According to HSEsol, B2 PdAl (space group Pm3̄m, cubic) (+2.25% shear strain between [110] and [001]) has a computed energy band gap of 0.00 eV. At the DFT (r2SCAN) level, monoclinic Ni₄GeB (space group C2/c, monoclinic) shows a partial DOS of Ni 3d states at E_F per eV and Ni atom of 0.59, a partial DOS of Ge 4s states at E_F per eV and Ge atom of 0.065, a partial DOS of Ge 4p states at E_F per eV and Ge atom of 0.28 and a partial DOS of B 2p states at E_F per eV and B atom of 0.24. At the hybrid DFT (HSE06) level, Li2Ti2O5 (space group Ccc2) shows a lattice thermal conductivity κ_a at 300 K (Boltzmann transport, HSE06 hybrid functional) of 5.87 W m-1 K-1, a κ_ph,b (300 K, HSE06 BTE) of 4.59 W m-1 K-1, a c-axis lattice thermal conductivity at 300 K from the Boltzmann transport equation with HSE06 of 6.45 W m-1 K-1, a Λ at κ_cum/κ_L = 0.5 (HSE06 phonon BTE, 300 K) of 37.6 nm, an isotropic average of κ_l at 300 K in the absence of isotopic disorder (HSE06 Boltzmann transport calculation) of 5.66 W m-1 K-1 and a fractional four-phonon scattering rate Γ_4/Γ_tot of heat-carrying phonons at 300 K from the HSE06 Boltzmann transport equation (BTE) of 17.0 %. According to r2SCAN with HSE06 band edges, the N_O defect in rhombohedral Ba₃Sc₄O₉ (space group R3̄m, rhombohedral) (site 18h at 0.16 0.84 0.78, in the growth that favours it most) has a formation energy (E_F = E_g/2) of 1.58 eV.